compound; symmetry; case; functional; relative DMFT spectral weight of the magnetic ions at the poorer gap edge (taken as 0 for no gap or a gap set by a wide band) [%]; electronic heat capacity coefficient by DMFT [mJ/(mol K²)]
ScTi₂Se₄; C2/m; double counting: fixed, kelvin: 600; PBEsol+DMFT at 600 K with a fixed double counting; 0.0; 28.0
Sr4V3O10; I4/mmm; -; PBEsol+DMFT at 600 K; 0.0; 61
NiV3S6; C2/m; double counting: fixed, kelvin: 600; PBEsol+DMFT at 600 K with a fixed double counting; 0.0; 61
pyrite-type NiS2; Pa-3; double counting: fixed, kelvin: 600; PBEsol+DMFT at 600 K with a fixed double counting; 0.0; 8.7